Calculated properties

ErFe₂Co₂B (Cmm2, orthorhombic) / r²SCAN / conventional cell volume 304.1 Å³ / number of atoms in the cell 24 / volume per atom 12.67 Å³
IrCu₄Ag₄ (I4/mmm, tetragonal) / r²SCAN / unit cell volume 258.6 Å³ / number of formula units Z 2